First-principles data

Ni4Cu5Sn3 (space group P3m1, no. 156)
functional: SevenNet-0 (machine-learned potential)
cell volume V: 164.0 Å³
number of atoms in the cell: 12